First-principles data

According to r2SCAN0, Lu2BaO4 (Pnma) has a static relative permittivity of 16.